With r2SCAN, we obtain for monoclinic intermetallic Ta<sub>6</sub>Nb<sub>3</sub>Pt [P2<sub>1</sub>/m, no. 11] a states at Fermi level with spin-orbit coupling of 0.91 per eV per atom and a cohesive energy with spin-orbit coupling of 7.10 eV/atom.
Calculations on orthorhombic uranium diarsenide [Pnma, no. 62] with r2SCAN yield a states at Fermi level with spin-orbit coupling of 0.37 per eV per atom.
With r2SCAN, we obtain for CoGaSn [C2/m] a states at Fermi level with spin-orbit coupling of 0.35 per eV per atom.
Calculations on monoclinic MnIBr<sub>2</sub> [Cm, no. 8] with r2SCAN+U+rVV10 yield a states at Fermi level with spin-orbit coupling of 0.59 per eV per atom.
With r2SCAN+rVV10, we obtain for orthorhombic intermetallic ZrNiBi [Cmcm, no. 63] a states at Fermi level with spin-orbit coupling of 0.53 per eV per atom.
Calculations on tetragonal intermetallic Ti<sub>3</sub>Rh<sub>2</sub>Au [P4/mmm, no. 123] with r2SCAN yield a states at Fermi level with spin-orbit coupling of 0.75 per eV per atom.
With r2SCAN, we obtain for orthorhombic ordered Hf<sub>0.25</sub>Zr<sub>0.75</sub>Ru [Pmmm, no. 47] a states at Fermi level with spin-orbit coupling of 0.22 per eV per atom and a cohesive energy with spin-orbit coupling of 6.66 eV/atom.
With r2SCAN+U+rVV10, we obtain for triclinic cobalt plutonium iodide Co<sub>2</sub>PuI<sub>8</sub> [P-1, no. 2] a states at Fermi level with spin-orbit coupling of 0.46 per eV per atom.
With r2SCAN+U+rVV10, we obtain for monoclinic MnSe<sub>2</sub>I<sub>12</sub> [C2/m, no. 12] a states at Fermi level with spin-orbit coupling of 0.34 per eV per atom.
Calculations on tetragonal intermetallic La<sub>2</sub>Ir<sub>3</sub>AuSn<sub>4</sub> [P-4m2, no. 115] with r2SCAN yield a states at Fermi level with spin-orbit coupling of 0.58 per eV per atom.
With r2SCAN, we obtain for tetragonal intermetallic Ca<sub>2</sub>Ni<sub>3</sub>PdSn<sub>4</sub> [P-4m2, no. 115] a states at Fermi level with spin-orbit coupling of 0.50 per eV per atom.
With r2SCAN+rVV10, we obtain for monoclinic In<sub>2</sub>Po<sub>5</sub> [C2/m, no. 12] a states at Fermi level with spin-orbit coupling of 0.004 per eV per atom.
With r2SCAN, we obtain for Fr2Am3O6 [C2/m] a states at Fermi level with spin-orbit coupling of 0.27 per eV per atom.
With r2SCAN, we obtain for orthorhombic intermetallic HfTiMn [Imma, no. 74] a states at Fermi level with spin-orbit coupling of 1.00 per eV per atom and a cohesive energy with spin-orbit coupling of 4.71 eV/atom.
With r2SCAN+rVV10, we obtain for monoclinic cesium promethium uranium selenide Cs<sub>2</sub>PmUSe<sub>4</sub> [P2/m, no. 10] (remark: 4f levels left out) a states at Fermi level with spin-orbit coupling of 0.05 per eV per atom.
Calculations on WNi14Cu [P4/mmm] with r2SCAN yield a states at Fermi level with spin-orbit coupling of 1.09 per eV per atom and a cohesive energy with spin-orbit coupling of 4.68 eV/atom.